Computed values

Task: estimate the r²SCAN+rVV10 with independent particles and HSE06's gap result for CuMgGaSe3 in Cm.
Answer: spread in the absorption edge across light polarizations 0.44 eV, high-frequency dielectric constant ε$_∞$ in the independent-particle approximation 6.56, maximum theoretical power conversion efficiency (PCE) of a solar absorber layer 500 nm thick 28.4 % and α at λ = 589 nm 6.06 per μm